DFT results

Crystal	Space group	Theory	Reflectance (450 nm) [%]	Reflectance (550 nm) [%]	Reflectance (633 nm) [%]	Reflectance (650 nm) [%]
NiPd2Sb6	P-31m	r2SCAN meta-GGA	63	64	66	66
monoclinic Y3In2Al4 intermetallic	C2/m	r2SCAN meta-GGA	56	53	53	54
monoclinic Hf4BSe5	C2/m	r2SCAN meta-GGA	37	37	39	40
cubic ScPdPtSn intermetallic	F-43m	r2SCAN meta-GGA	33	44	60	62
cubic Ti7SiN8	Fm-3m	r2SCAN meta-GGA	35	66	73	74
trigonal AuTi3CN	P-3m1	r2SCAN meta-GGA	51	53	54	54
orthorhombic HoRuSi (holmium ruthenium silicide)	Pnma	r2SCAN meta-GGA	45	46	50	50
hexagonal SrPd intermetallic	P6_3/mmc	r2SCAN meta-GGA	38	40	38	38
Ti2PTe2	R-3m	r²SCAN+rVV10	50	46	47	48
orthorhombic TiTaZn intermetallic	Cmme	r2SCAN meta-GGA	51	52	53	54
tetragonal PtCu3 intermetallic	I4/mmm	r2SCAN meta-GGA	58	64	67	68
LuNiGe2	Cmcm	r2SCAN meta-GGA	47	49	48	48
hexagonal LaCu2Zn intermetallic	P6_3/mmc	r2SCAN meta-GGA	50	57	67	69
tetragonal Sc2RuBi intermetallic	P4/mmm	r2SCAN meta-GGA	50	51	54	55
tetragonal La2Pt3InSi4 (lanthanum platinum indium silicide)	P-4m2	r2SCAN meta-GGA	47	45	45	45
SrSbAs	P21/m	r²SCAN+rVV10	44	51	55	56
hexagonal Sc2RhAs2 (scandium rhodium arsenide)	P6_3/mmc	r2SCAN meta-GGA	50	44	43	43
cubic Zr2TcPd intermetallic	Fm-3m	r2SCAN meta-GGA	48	52	58	58
Ca7Ag3N2	Cmmm	r2SCAN meta-GGA	37	32	26	26
Ca2Ni3Ge2	C2/m	r2SCAN meta-GGA	43	47	50	51
Y8BTe4S3	R-3m	r²SCAN+rVV10	27	27	40	43
SrMg2Cu2	C2/m	r2SCAN meta-GGA	59	72	77	78
orthorhombic Ca3Mg3In8 intermetallic	Immm	r2SCAN meta-GGA	70	68	66	65
LaNiAl5	P4/mmm	r2SCAN meta-GGA	60	56	51	52